DFT-PBEsol run on In2Ga2P3As (space group P3m1) finished: conventional cell volume = 186.7 Å³, number of atoms in the cell = 8
RPBE run on MgAl₂O₄ spinel finished: conventional cell volume = 558.3 Å³, number of formula units Z = 8, volume per atom = 9.970 Å³
DFT-r2SCAN run on SrMgSi (space group Pnma, orthorhombic) finished: conventional cell volume (Z = 4) = 304.7 Å³
DFT-r2SCAN run on ScTa2C3 (space group C2/m) finished: conventional cell volume (24 atoms) = 273.8 Å³
r²SCAN+U run on Fe2BrF5 (space group Imm2) finished: conventional cell volume (16 atoms) = 241.0 Å³
DFT-PBEsol run on BaZnBiSb (space group I4/mmm, tetragonal) finished: conventional cell volume (16 atoms) = 477.3 Å³
DFT-PBEsol run on KCl (space group P63/mmc) finished: conventional cell volume (4 atoms) = 150.5 Å³
PET-OMat-S (machine-learned potential) run on wurtzite ZnSe finished: conventional cell volume = 94.61 Å³, number of atoms in the cell = 4
r²SCAN+rVV10 run on C₂₂H₂₆CuF₆N₆O₂Si (space group P1̄, triclinic) finished: conventional cell volume = 579.8 Å³, number of atoms in the cell = 64
PET-OMat-S (machine-learned potential) run on Hf₄TeSe₃ (space group C2, monoclinic) finished: conventional cell volume = 329.3 Å³, number of atoms in the cell = 16
DFT-r2SCAN run on CrFe₂Cu (space group I4/mmm, tetragonal) (remark: doubtful) finished: conventional cell volume = 96.90 Å³, number of atoms in the cell = 8
MACE-MPA-0+D3(BJ) (machine-learned potential) run on Mg2CdSe3 (space group Cc) finished: conventional cell volume (24 atoms) = 646.6 Å³, volume per atom = 26.94 Å³
DFT-r2SCAN run on V₃FePt₆ (space group P2₁/m, monoclinic) finished: conventional cell volume = 288.2 Å³, number of atoms in the cell = 20
DFT-PBEsol run on HgTe (space group P4₂/mnm, tetragonal) finished: conventional cell volume = 292.4 Å³, number of atoms in the cell = 8
SevenNet-l3i5 (machine-learned potential) run on K₄HfZrF₁₂ (space group C2, monoclinic) finished: conventional cell volume = 544.3 Å³, number of atoms in the cell = 36
DFT-PBEsol run on Bi₂GaSbTe₆ (space group Cm, monoclinic) finished: conventional cell volume = 616.7 Å³, number of atoms in the cell = 20
DFT-r2SCAN run on TiVOsAl (space group F4̄3m, cubic) finished: conventional cell volume = 232.3 Å³, number of formula units Z = 4, volume per atom = 14.52 Å³
DFT-PBEsol run on Li₃AuS₂ (space group Ibam, orthorhombic) finished: conventional cell volume (Z = 4) = 405.8 Å³
PET-OMat-S (machine-learned potential) run on Sc₃InN₄ (space group Pm3̄m, cubic) finished: conventional cell volume = 95.52 Å³, number of atoms in the cell = 8, volume per atom = 11.94 Å³
DFT-r2SCAN run on Pd₂Cu₂Sn (space group I4mm, tetragonal) finished: conventional cell volume = 149.1 Å³, number of atoms in the cell = 10, volume per atom = 14.91 Å³
r²SCAN+D3(BJ) run on CSe₂ (space group R3̄c, rhombohedral) finished: conventional cell volume (hexagonal axes) = 2120 Å³, number of formula units Z = 24
r²SCAN+rVV10 run on SrPbO₂ (space group C2/c, monoclinic) finished: conventional cell volume = 280.2 Å³, number of atoms in the cell = 16, volume per atom = 17.51 Å³
r²SCAN+D3(BJ) run on Al₂C (space group P6₃/mmc, hexagonal) finished: conventional cell volume = 77.76 Å³, number of formula units Z = 2
GAM run on CdS (space group P4₂/mnm, tetragonal) finished: conventional cell volume = 226.1 Å³, number of atoms in the cell = 8